DFT-PBEsol predicts that WMoIrAg [Pmm2, No. 25] has an E_form of 0.17 eV atom⁻¹. G0W0 from r²SCAN predicts that NaAsP2Se3S3 [R3, No. 146] (start: r²SCAN) has a minimum direct G0W0 band gap (r2SCAN starting point) of 2.98 eV and a difference between the direct and fundamental band gaps (G0W0 from r2SCAN) of 0.48 eV. DFT-r2SCAN gives Sc2CI [P6_3/mmc, No. 194] an energy relative to competing phases of 23 meV/atom. optB88-vdW predicts that NbCl4 [C2/m, No. 12] has a computed lowest direct bandgap of 0.996 eV. GFN1-xTB (tight binding) gives Si3Ge [P-4m2] a mixing enthalpy (reference states: Ge and Si, both in space group Fd-3m) of -71.80 meV/atom. DFT-r2SCAN gives NiV3S6 [P1, No. 1] a computed bandgap energy of 0.00 eV. DFT-PBE predicts that IrCuAl3 [P3m1] has an atomic volume of 15.7 A^3/atom. DFT-r2SCAN gives Na2Ho3F11 [P1, No. 1] a density of 5.76 g/cm³ and an energy relative to competing phases of 54 meV/atom. r²SCAN+rVV10 gives Ta3Te2 [P4/nmm, No. 129] a density of 11.79 g/cm³, an energy relative to competing phases of 89 meV/atom, an atomisation energy per atom of 6.21 eV atom⁻¹ and a total DOS at the Fermi energy of 0.74 per eV per atom. DFT-r2SCAN gives SrNi2F6 [R32, No. 155] a density of 4.42 g/cm³ and an atomisation energy per atom of 4.68 eV atom⁻¹. MACE-MPA-0 (machine-learned potential) predicts that a (110)-oriented surface of TiSiGe [F222, No. 22] (8.4 Å thin film) has a surface formation energy of 1.93 J/m2. r²SCAN+U gives KCoO2 [Pna21] a maximum local magnetic moment of 2.69 Bohr magnetons, a saturation magnetic polarisation Js of 0.00 T and a ferromagnetic stabilization energy relative to the lowest competing magnetic order of -264 meV per magnetic atom.